{"formula": "monoclinic CaNiRuO6", "sg": "No. 5", "case": "300 K", "xc": "r²SCAN+U", "median group speed of heat-carrying modes in the direction of best heat conduction [km s⁻¹]": 2.9, "median relaxation time of heat-carrying phonons along the highest-κ direction [ps]": 5.4}